Calculated properties

With r2SCAN + SOC, we obtain for n-type conduction in GeTe4Ti [Cmc2_1, orthorhombic] (remark: The undoped crystal's own electrons and holes change the coefficient by 10 μV/K or more up to 10¹⁸ per cm³ at 300 K, up to 10¹⁹ at 600 K and up to 10²⁰ at 900 K, and the second set's often at heavier doping and lower temperature too. Those values, of which some even have their sign reversed, hang on the gap, and on giving electrons and holes the same relaxation time. r2SCAN usually makes a gap too narrow) a Seebeck coefficient (1e+18 cm⁻³ doping, 300 K) of -485 uV/K, a Seebeck coefficient (1e+19 cm⁻³ doping, 300 K) of -327 uV/K, a Seebeck coefficient (1e+20 cm⁻³ doping, 300 K) of -153 uV/K and a Seebeck coefficient (1e+21 cm⁻³ doping, 300 K) of -34 uV/K.
Calculations on 1T-RhTe2 [P-3m1] with r2SCAN+rVV10 yield a plasma frequency of 5.33 eV, a v_F,rms of 7.01 ×10⁵ m/s, an electrical resistivity times electron MFP of 12.8 ×10⁻¹⁶ Ω m², a min. plasma freq. of 4.31 eV, a maximum plasma frequency of 5.78 eV and a ρλ along the most favorable axis of 11.0 ×10⁻¹⁶ Ω m².